With MACE-MPA-0 (machine-learned potential), we obtain for Ag2TaNbO6 [R3] a volume of the conventional unit cell (hexagonal axes, 30 atoms) of 380.4 Å³.
With r2SCAN, we obtain for In3AlN4 [Pmn21] a volume of the conventional unit cell (16 atoms) of 225.3 Å³.
With r2SCAN, we obtain for Mo3CoB3 [Cmcm] a volume of the conventional unit cell of 285.0 Å³ and a number of atoms in the cell of 28.
Calculations on Ca2SbF [R-3m] with PBE yield a volume of the conventional unit cell (hexagonal axes) of 303.1 Å³ and a number of atoms in the cell of 12.
With r2SCAN, we obtain for Cu3MoO6 [P-1] a volume of the conventional unit cell of 233.2 Å³ and a number of formula units Z of 2.
With rVV10, we obtain for C4H9NO2Se [P-1] a volume of the conventional unit cell (Z = 2) of 305.8 Å³ and a volume per atom of 8.995 Å³.
With PET-OMat-S (machine-learned potential), we obtain for TbRu2P2 [I4/mmm] a volume of the conventional unit cell (Z = 2) of 157.5 Å³.
Calculations on NiIr2Cu3 [Pmmm] with HSEsol yield a volume of the conventional unit cell of 72.67 Å³ and a number of formula units Z of 1.
With rMS-RPBEl, we obtain for VRuGa [P63/mmc] a volume of the conventional unit cell of 81.92 Å³ and a number of atoms in the cell of 6.
Calculations on RhPt8Pd2 [C2/m] with r2SCAN yield a volume of the conventional unit cell of 331.2 Å³ and a number of atoms in the cell of 22.
Calculations on LaScO3 [R-3] with SevenNet-0 (machine-learned potential) yield a volume of the conventional unit cell (hexagonal axes) of 441.5 Å³ and a number of atoms in the cell of 30.
With r2SCAN, we obtain for KTiS2 [R-3m] a volume of the conventional unit cell (hexagonal axes, 12 atoms) of 251.6 Å³.